BaMg2(AsO4)2 (R-3), holes
functional: HSE06 with spin–orbit coupling
Seebeck coefficient at 600 K and a carrier concentration of 1e+18 cm⁻³: 781 uV/K
Seebeck coefficient at 600 K and a carrier concentration of 1e+19 cm⁻³: 583 uV/K
Seebeck coefficient at 600 K and a carrier concentration of 1e+20 cm⁻³: 386 uV/K
Seebeck coefficient at 600 K and a carrier concentration of 1e+21 cm⁻³: 198 uV/K

Pb2B2O5 (P1), holes
functional: HSE06 with spin–orbit coupling
Seebeck coefficient at 600 K and a carrier concentration of 1e+18 cm⁻³: 717 uV/K
Seebeck coefficient at 600 K and a carrier concentration of 1e+19 cm⁻³: 519 uV/K
Seebeck coefficient at 600 K and a carrier concentration of 1e+20 cm⁻³: 320 uV/K
Seebeck coefficient at 600 K and a carrier concentration of 1e+21 cm⁻³: 118 uV/K

InTaO4 (C2/m), electrons
functional: r2SCAN with spin–orbit coupling
Seebeck coefficient at 600 K and a carrier concentration of 1e+18 cm⁻³: -545 uV/K
Seebeck coefficient at 600 K and a carrier concentration of 1e+19 cm⁻³: -348 uV/K
Seebeck coefficient at 600 K and a carrier concentration of 1e+20 cm⁻³: -167 uV/K
Seebeck coefficient at 600 K and a carrier concentration of 1e+21 cm⁻³: -60 uV/K

PbZrO3 (Imma), electrons
functional: HSE06 with spin–orbit coupling
Seebeck coefficient at 600 K and a carrier concentration of 1e+18 cm⁻³: -456 uV/K
Seebeck coefficient at 600 K and a carrier concentration of 1e+19 cm⁻³: -262 uV/K
Seebeck coefficient at 600 K and a carrier concentration of 1e+20 cm⁻³: -100 uV/K

Ag2CdGeS4 (Pmn21), holes
functional: HSE06 with spin–orbit coupling
Seebeck coefficient at 600 K and a carrier concentration of 1e+18 cm⁻³: 637 uV/K
Seebeck coefficient at 600 K and a carrier concentration of 1e+19 cm⁻³: 440 uV/K
Seebeck coefficient at 600 K and a carrier concentration of 1e+20 cm⁻³: 254 uV/K
Seebeck coefficient at 600 K and a carrier concentration of 1e+21 cm⁻³: 113 uV/K

AuGe2S2 (C2/m), holes
functional: HSE06 with spin–orbit coupling
Seebeck coefficient at 600 K and a carrier concentration of 1e+18 cm⁻³: 22 uV/K
Seebeck coefficient at 600 K and a carrier concentration of 1e+19 cm⁻³: 22 uV/K
Seebeck coefficient at 600 K and a carrier concentration of 1e+20 cm⁻³: 22 uV/K
Seebeck coefficient at 600 K and a carrier concentration of 1e+21 cm⁻³: 16 uV/K

Na2SrP4O12 (P4/nbm), holes
functional: HSE06 with spin–orbit coupling
Seebeck coefficient at 600 K and a carrier concentration of 1e+18 cm⁻³: 680 uV/K
Seebeck coefficient at 600 K and a carrier concentration of 1e+19 cm⁻³: 482 uV/K
Seebeck coefficient at 600 K and a carrier concentration of 1e+20 cm⁻³: 286 uV/K
Seebeck coefficient at 600 K and a carrier concentration of 1e+21 cm⁻³: 113 uV/K

ZnIn3AsSe4 (P1), holes
functional: r2SCAN with spin–orbit coupling
Seebeck coefficient at 600 K and a carrier concentration of 1e+18 cm⁻³: 609 uV/K
Seebeck coefficient at 600 K and a carrier concentration of 1e+19 cm⁻³: 413 uV/K
Seebeck coefficient at 600 K and a carrier concentration of 1e+20 cm⁻³: 228 uV/K
Seebeck coefficient at 600 K and a carrier concentration of 1e+21 cm⁻³: 92 uV/K

Li4SrN2 (I41/amd), electrons
functional: HSE06 with spin–orbit coupling
Seebeck coefficient at 600 K and a carrier concentration of 1e+18 cm⁻³: -430 uV/K
Seebeck coefficient at 600 K and a carrier concentration of 1e+19 cm⁻³: -238 uV/K
Seebeck coefficient at 600 K and a carrier concentration of 1e+20 cm⁻³: -88 uV/K

BaAg2SnSe2S2 (C2), holes
functional: HSE06 with spin–orbit coupling
Seebeck coefficient at 600 K and a carrier concentration of 1e+18 cm⁻³: 477 uV/K
Seebeck coefficient at 600 K and a carrier concentration of 1e+19 cm⁻³: 282 uV/K
Seebeck coefficient at 600 K and a carrier concentration of 1e+20 cm⁻³: 114 uV/K

Li4MoO5 (P-1), holes
functional: r2SCAN with spin–orbit coupling
Seebeck coefficient at 600 K and a carrier concentration of 1e+18 cm⁻³: 806 uV/K
Seebeck coefficient at 600 K and a carrier concentration of 1e+19 cm⁻³: 607 uV/K
Seebeck coefficient at 600 K and a carrier concentration of 1e+20 cm⁻³: 409 uV/K
Seebeck coefficient at 600 K and a carrier concentration of 1e+21 cm⁻³: 211 uV/K

reedmergnerite (NaSi3BO8), electrons
functional: r2SCAN with spin–orbit coupling
Seebeck coefficient at 600 K and a carrier concentration of 1e+18 cm⁻³: -497 uV/K
Seebeck coefficient at 600 K and a carrier concentration of 1e+19 cm⁻³: -301 uV/K
Seebeck coefficient at 600 K and a carrier concentration of 1e+20 cm⁻³: -126 uV/K